Formula; Space group; Theory; Remark; Result
Eu2In4SnSr; Cmcm; PBE+U; another spin order may be lower; magnetic moment 14.3 μB/formula unit
BLi3O; Immm; r²SCAN; -; total magnetic moment per formula unit 0.00 μB